First-principles data

According to vdW-DF-cx, Rh [Fm-3m] has a unit-cell volume of 54.20 Å³ and a number of atoms in the cell of 4.
According to r²SCAN, ZrVMo2N4 [P3m1] has a unit-cell volume (Z = 1) of 81.59 Å³ and a volume per atom of 10.20 Å³.
At the OFR2 level, SrCa2LaNi [#123] shows a unit cell volume (Z = 1) of 176.7 Å³.
According to LDA, SnGeCSi5 [#8] has a volume of the conventional unit cell (16 atoms) of 293.5 Å³.
According to GGA-PBE, Co3Fe [#221] has a volume of the conventional unit cell of 44.86 Å³ and a number of atoms in the cell of 4.
At the PET-OMAD-S (machine-learned potential) level, MgZnGe2Te6 [#6] shows a unit cell volume of 562.7 Å³ and a number of formula units Z of 2.
According to r²SCAN, NaTaO2 [#187] has a volume of the unit cell of 174.4 Å³, a number of formula units Z of 4 and a volume per atom of 10.90 Å³.
At the GGA-PBEsol level, Sc3Ag3TeSe5 [#157] shows a unit-cell volume (Z = 1) of 258.5 Å³.
According to r²SCAN+rVV10, La5As4P [#71] has a conventional cell volume of 581.8 Å³ and a number of formula units Z of 2.
At the r²SCAN+rVV10 level, SeS2 [C2] shows a unit cell volume of 161.9 Å³, a number of formula units Z of 2 and a volume per atom of 26.99 Å³.
At the HSE level, Pd6In [#148] shows a unit cell volume (hexagonal axes, 21 atoms) of 330.7 Å³ and a volume per atom of 15.75 Å³.
According to LDA, 2H-WSe2 has a unit cell volume of 117.0 Å³ and a number of formula units Z of 2.